crystal, space group, functional, result
Ba₉Ge₃N₂, "P3̄m1, #164", r2SCAN, nitrogen 2p occupation number per atom 4.7; barycentre of the filled part of the N 2p band referenced to the Fermi energy -2.43 eV
NiO₈Ru₂Sr, "C2/m, #12", r²SCAN+U, nickel 3d occupation number per atom 8.2; occupied Ni 3d band centre relative to the VBM -3.64 eV; ruthenium 4d occupation number per atom 5.4; occupied Ru 4d band centre relative to the VBM -5.81 eV; oxygen 2p occupation number per atom 4.8; occupied O 2p band centre relative to the VBM -4.20 eV
Ba₂O₆Rb₃U, "C2/m, #12", r²SCAN+U, rubidium 4p occupation number per atom 5.9; occupied Rb 4p band centre relative to the VBM -11.58 eV; barium 5p occupation number per atom 5.9; occupied Ba 5p band centre relative to the VBM -12.06 eV; uranium 6d occupation number per atom 1.7; occupied U 6d band centre relative to the VBM -3.34 eV
CaF₅Sc, "C2/c, #15", r2SCAN, scandium 3d occupation number per atom 1.0; occupied Sc 3d band centre relative to the VBM -2.12 eV; fluorine 2p occupation number per atom 5.7; occupied F 2p band centre relative to the VBM -1.33 eV
Ba2Pt6InSi, C2/m, r2SCAN, indium 5p occupation number per atom 2.3; barycentre of the filled part of the In 5p band referenced to the Fermi energy -3.10 eV; silicon 3p occupation number per atom 2.9; barycentre of the filled part of the Si 3p band referenced to the Fermi energy -4.17 eV
Cu₉Na₆O₃₂P₈, "P1̄, #2", r²SCAN+U, copper 3d occupation number per atom 9.2; occupied Cu 3d band centre relative to the VBM -3.47 eV; phosphorus 3p occupation number per atom 1.1; occupied P 3p band centre relative to the VBM -5.45 eV; oxygen 2p occupation number per atom 5.1; occupied O 2p band centre relative to the VBM -3.27 eV
C₁₂H₈N₂O₄Pd, "P2₁/c, #14", r²SCAN+rVV10, carbon 2p occupation number per atom 2.6; occupied C 2p band centre relative to the VBM -5.52 eV; oxygen 2p occupation number per atom 4.7; occupied O 2p band centre relative to the VBM -3.65 eV
Cs₂MoO₂S₂, "P2₁/c, #14", r²SCAN+rVV10, sulfur 3p occupation number per atom 4.8; occupied S 3p band centre relative to the VBM -1.06 eV